According to r2SCAN, ordered Hf2.5Zr0.5Zn2 (P4/mmm) has a unit cell volume of 187.5 Å³ and a number of atoms in the cell of 10.